DFT results

[a learned potential, on a structure that the potential relaxed and DFT didn't] K2ZnO2 in I4/mmm: volume by a learned potential, on a structure that it relaxed and DFT didn't = 19.89 Å³ per atom, formation energy by a learned potential, on a structure that it relaxed and DFT didn't = -1.486 eV per atom, energy above rivals by a learned potential, on a structure that it relaxed and DFT didn't = 72 meV per atom
[a learned potential, on a structure that the potential relaxed and DFT didn't] Sr3AuSi3 in C2/m: volume by a learned potential, on a structure that it relaxed and DFT didn't = 25.93 Å³ per atom, formation energy by a learned potential, on a structure that it relaxed and DFT didn't = -0.573 eV per atom, energy above rivals by a learned potential, on a structure that it relaxed and DFT didn't = 11 meV per atom
[a learned potential, on a structure that the potential relaxed and DFT didn't] YMn4B in P-6m2: volume by a learned potential, on a structure that it relaxed and DFT didn't = 13.92 Å³ per atom, formation energy by a learned potential, on a structure that it relaxed and DFT didn't = 0.029 eV per atom, energy above rivals by a learned potential, on a structure that it relaxed and DFT didn't = 213 meV per atom
[a learned potential, on a structure that the potential relaxed and DFT didn't] Li5C18As in P-6m2: volume by a learned potential, on a structure that it relaxed and DFT didn't = 9.97 Å³ per atom, formation energy by a learned potential, on a structure that it relaxed and DFT didn't = -0.111 eV per atom, energy above rivals by a learned potential, on a structure that it relaxed and DFT didn't = 50 meV per atom